Calculated properties

TiB$_2$ on an AlN(0001) substrate / r2SCAN / interface energy: 2.50 J/m²
Hf$_5$Si$_3$ on a Si(001) substrate, with segregated Mg / r2SCAN / interface energy: 0.85 J/m²
WSi2 on Si(110), with segregated La / r2SCAN / interface energy: 1.26 J/m²
YSi on an InAlAs$_2$(001) substrate / r2SCAN / interface energy: -0.11 J/m²
ZrC on a GaN(000$\bar{1}$) substrate / r2SCAN / interface energy: -0.98 J/m²
ScGa on a c-BN(001) substrate / r2SCAN / interface energy: 1.46 J/m²
LaSi on an AlGaSb$_2$(001) substrate / r2SCAN / interface energy: -0.15 J/m²
PdSi on a Ga$_2$AsP(001) substrate / r2SCAN / interface energy: 0.85 J/m²
NiSb on an InGaAs$_2$(001) substrate / r2SCAN / interface energy: 0.82 J/m²
Pt7Cu on AlGaN2(000-1) / r2SCAN / interface energy: 0.64 J/m²
BaGe6 on β-Ga2O3(001) / r2SCAN / interface energy: -0.57 J/m²
RhSi on a Si(111) substrate / r2SCAN / interface energy: 0.98 J/m²
TiSi on a Si(111) substrate, with segregated P / r2SCAN / interface energy: 1.06 J/m²
AuSn on a Ge(111) substrate / r2SCAN / interface energy: 0.54 J/m²
Lu on an InGaP$_2$(110) substrate / r2SCAN / interface energy: -3.45 J/m²
RhBi on an AlGaN$_2$(0001) substrate / r2SCAN / interface energy: 1.85 J/m²
ReSi on a Si(001) substrate, with segregated S / r2SCAN / interface energy: 1.26 J/m²
Sr on a diamond(110) substrate / r2SCAN / interface energy: 3.68 J/m²
ScGe on AlGaN2(10-10) / r2SCAN / interface energy: 0.88 J/m²
CoSi on a Ge(110) substrate / r2SCAN / interface energy: 1.73 J/m²
IrSn on a Si(001) substrate / r2SCAN / interface energy: -0.17 J/m²
V$_2$C on a GaSb(001) substrate / r2SCAN / interface energy: 1.14 J/m²
NiSi$_2$ on a BeTe(001) substrate / r2SCAN / interface energy: 0.35 J/m²
La$_2$Ni$_3$ on a GaAs(001) substrate / r2SCAN / interface energy: -1.74 J/m²
HfSi$_2$ on a Ge(110) substrate / r2SCAN / interface energy: 0.840 J/m²
NiBi2 on AlGaN2(0001) / r2SCAN / interface energy: 1.43 J/m²
TiSi on Ga2AsSb(001) / r2SCAN / interface energy: 0.86 J/m²
Gd$_3$Si$_5$ on a Ge(001) substrate / r2SCAN / interface energy: -0.212 J/m²
VSn$_2$ on a BeTe(001) substrate / r2SCAN / interface energy: 0.74 J/m²
HfRh3 on ZnO(10-10) / r2SCAN / interface energy: 0.69 J/m²
ScCo on 3C-SiC(110) / r2SCAN / interface energy: 1.02 J/m²
Na on a GaN(000$\bar{1}$) substrate / r2SCAN / interface energy: 1.56 J/m²